Calculated properties

| formula | symmetry | method | remark | result |
|---|---|---|---|---|
| trigonal In2PtTe5 | No. 164 | r2SCAN+rVV10 | - | volume of the conventional unit cell 226.3 Å³; number of atoms in the cell 8 |
| tetragonal phosphorus oxynitride (PON) | No. 76 | r2SCAN meta-GGA | - | volume of the conventional unit cell 147.1 Å³; number of atoms in the cell 12 |
| rhombohedral BiFeO3 | No. 161 | DFT (PBEsol) | not the ground state | volume of the conventional unit cell (hexagonal axes, Z = 6) 345.4 Å³ |
| monoclinic Cd2Cu4Ge2SeSTe6 | No. 8 | PET-MAD-S 1.6+D3(BJ) (machine-learned potential) | - | volume of the conventional unit cell 838.6 Å³; number of formula units Z 2; volume per atom 26.21 Å³ |
| trigonal CuAg6Co5 | No. 156 | EAM (force field) | - | volume of the conventional unit cell 172.5 Å³; number of formula units Z 1 |
| tetragonal TiRb2Cl4Br2 | No. 139 | HSE06 hybrid DFT | - | volume of the conventional unit cell (18 atoms) 557.7 Å³ |
| orthorhombic BiAg | No. 63 | MACE-MPA-0 (machine-learned potential) | doubtful: it relaxed to a cell whose proportions differ from the given one's by over 8% | volume of the conventional unit cell (8 atoms) 199.4 Å³; volume per atom 24.92 Å³ |
| trigonal ZnPbSSe | No. 156 | DFT (PBEsol) | - | volume of the conventional unit cell 99.11 Å³; number of atoms in the cell 4 |